formula; symmetry; functional; remark; result
Li2TaSbO6; R-3, rhombohedral; SevenNet-0 (machine-learned potential); -; "unit cell volume (hexagonal axes) 325.3 Å³; number of formula units Z 3"
NbMoCo4; F-43m, cubic; r2SCAN; -; unit cell volume (Z = 4) 289.4 Å³
Zr5NbAu2; P-4m2, tetragonal; PBEsol; -; "unit cell volume 157.4 Å³; number of formula units Z 1"
MgRhF6; P-3; PBEsol; doubtful; "unit cell volume 298.0 Å³; number of formula units Z 3"
monoclinic lanthanum monosilicate; -; r2SCAN0; -; "unit cell volume (Z = 4) 464.6 Å³; volume per atom 14.52 Å³"
AuAg2Sn2Sb; R-3m, rhombohedral; r2SCAN; -; unit cell volume (hexagonal axes, Z = 3) 427.7 Å³
SrPt2AlGe; P4/nmm; r2SCAN; -; "unit cell volume 196.7 Å³; number of atoms in the cell 10"
RbKAuAs; P2_1/m, monoclinic; PBEsol; -; "unit cell volume 242.7 Å³; number of atoms in the cell 8; volume per atom 30.34 Å³"
Sr2CdI6; P-31m, trigonal; r2SCAN+rVV10; -; "unit cell volume (Z = 1) 382.1 Å³; volume per atom 42.46 Å³"
PrNi4Bi12; Im-3, cubic; PBE; -; unit cell volume (Z = 2) 923.4 Å³
TlBa2Cu2CmO7; Pmm2; r2SCAN; -; "unit cell volume 191.0 Å³; number of atoms in the cell 13"
Cs2BaCaCl6; Fm-3m, cubic; HSE06; -; "unit cell volume 1491 Å³; number of formula units Z 4"